Calculated properties

Within DFT-PBEsol, CaCdBi (I4/mmm) is found to have a cell volume V (12 atoms) of 328.9 Å³.